compound; space group; system; theory; ΔE_f [eV atom⁻¹]
PtZn₂Al; P4/mmm, #123; -; r²SCAN; -0.47
YLuNb₂O₈; P-1, #2; (2,2) superlattice; MACE-MPA-0+D3(BJ) (machine-learned potential); -3.33
Li₄Y₃SbSe₈; R-3m, #166; -; r²SCAN; -1.64
Ta3Pt4Cu; Pmmm; -; PBEsol; -0.51
BeZn₆Se₇; R3m, #160; -; r²SCAN; -0.84
InGa₇N₈; Cm, #8; -; r²SCAN; -0.55
Ag₄Au₂In; C2/m, #12; -; r²SCAN; -0.02
Cu₃AlAs₂; Cm, #8; spin polarization neglected; r2SCAN+rVV10; -0.18
Ru₃Al₂Sn; P-3m1, #164; -; MACE-MPA-0 (machine-learned potential); -0.46
TiO(NO₃)₂ (titanyl nitrate); Cmc2₁, #36; -; r2SCAN+rVV10; -1.13
AlRuO₃; P-1, #2; -; r²SCAN; -2.04
CrC₃O₆; P-1, #2; -; r2SCAN+U+rVV10; -1.50